Calculated properties

We ran MACE-MPA-0 (machine-learned potential) on Ti4Ta4SiGe3 (space group Amm2) and found that its volume of the conventional unit cell is 410.8 Å³ and its number of formula units Z is 2.
We ran rSCAN on rhombohedral RbYS2 (space group R3m) and found that its volume of the conventional unit cell (hexagonal axes, 12 atoms) is 328.8 Å³.